{"compound": "hexagonal MoTe₂(0001)/monoclinic SrAl₄O₇(100) heterointerface", "method": "r2SCAN+rVV10 with HSE06 band edges", "hole barrier from MoTe₂ into SrAl₄O₇ [eV]": 1.49, "electron barrier from SrAl₄O₇ into MoTe₂ [eV]": -2.90}
{"compound": "Rh₄CaSr", "space_group": "F4̄3m", "method": "DFT-r2SCAN", "principal EFG component Vzz at the Sr site [×10²¹ V/m²]": 0.00, "principal EFG component Vzz at the Ca site [×10²¹ V/m²]": 0.00, "principal EFG component Vzz at the Rh site [×10²¹ V/m²]": -0.80, "η of the EFG at Rh": 0.00}
{"compound": "BaFeIrP2", "space_group": "I-4m2", "method": "DFT-r2SCAN", "plasma frequency ωp [eV]": 2.30, "√⟨v_F²⟩ [×10⁵ m/s]": 2.39, "product of electrical resistivity ρ and carrier mean free path λ [×10⁻¹⁶ Ω m²]": 24.4, "minimum plasma frequency [eV]": 1.75, "maximum plasma frequency [eV]": 2.54, "product of bulk resistivity and mean free path (ρ0λ) along the optimal axis [×10⁻¹⁶ Ω m²]": 20.6}
{"compound": "Mo₂FeKO₈", "space_group": "P3̄m1", "method": "DFT-HSE06", "calculated width of the largest electronic gap close to EF [eV]": 3.593, "calculated ε(lowest unoccupied) − ε(highest occupied) [eV]": 3.593, "largest on-site spin moment [Bohr magnetons]": 4.209}